{"formula": "Zr2SnS6", "sg": "#164", "case": "(0001) plane strained biaxially by -1.2%", "xc": "HSE06+D3", "calculated band-gap energy [eV]": 1.7}
{"formula": "Fe8Zn(100) slab", "sg": "#139", "case": "8.4 Å slab", "xc": "HISS", "DOS near E_F (about ±0.2 eV) [states/eV per atom]": 0.321, "spin polarisation near the Fermi level [%]": -9.32, "maximum local spin moment [μ_B]": 3.302}